{"formula": "PbZrSi2O8", "sg": "Pmma, orthorhombic", "xc": "r2SCAN", "unit cell volume [Å³]": 270.5, "number of atoms in the cell": 24}